{"formula": "Rb5AuPoO2", "sg": "P4/mmm, no. 123", "xc": "r²SCAN+rVV10 shifted to the HSE06 gap", "calculated onset energy in excess of the band gap Eg [eV]": 0.54, "energy at which direct absorption first reaches 10 per micrometre [eV]": 3.63, "direct absorption coefficient at 589 nm [per μm]": 0.00, "ideal solar cell efficiency for a 0.5 μm thick absorber with direct absorption only [%]": 5.8}
{"formula": "strontium thioindate (SrIn2S4)", "sg": "Cccm, no. 66", "case": "at a temperature of 300 K", "xc": "r²SCAN+rVV10", "median mean free path of heat carriers [nm]": 40, "median velocity of the phonons responsible for heat conduction [km s⁻¹]": 2.0, "median relaxation time τ of the heat carriers [ps]": 17}
{"formula": "CuInGe2P4", "sg": "Pmn21, no. 31", "xc": "r²SCAN+rVV10", "magnetic moment per atom [μB/atom]": 0.00}
{"formula": "Sr2CoTaO6", "sg": "Fm-3m, no. 225", "xc": "r2SCAN meta-GGA", "remark": "doubtful: two programs disagree under PBEsol", "reflectance at 589 nm [%]": 20.08, "optical constant k at λ = 193 nm": 1.829}
{"formula": "HfPd6Au2", "sg": "P42/mnm, no. 136", "xc": "r2SCAN meta-GGA", "mean net atomic charge of Hf from Bader analysis [e]": 1.93, "mean net atomic charge of Pd from Bader analysis [e]": -0.19, "mean net atomic charge of Au from Bader analysis [e]": -0.40}
{"formula": "Ba2GeSi3O10", "sg": "P21, no. 4", "xc": "r2SCAN meta-GGA", "remark": "signs depend on the cell's orientation", "piezoelectric charge coefficient d14 [pC/N]": 0.2, "piezoelectric charge coefficient d16 [pC/N]": 0.8, "piezoelectric charge coefficient d21 [pC/N]": 0.4, "piezoelectric charge coefficient d22 [pC/N]": -0.5, "piezoelectric charge coefficient d23 [pC/N]": -0.1, "piezoelectric charge coefficient d25 [pC/N]": 1.0}
{"formula": "CaEuFeNbO6", "sg": "F-43m, no. 216", "xc": "r²SCAN+U", "atomic volume [Å³/atom]": 12.3}
{"formula": "hexagonal tricobalt nitride", "xc": "r2SCAN meta-GGA", "N(E) within ~0.2 eV of EF [states/eV per atom]": 0.934, "spin polarization near the Fermi level [%]": -68.93, "max. atomic spin moment ms [Bohr magnetons]": 1.313}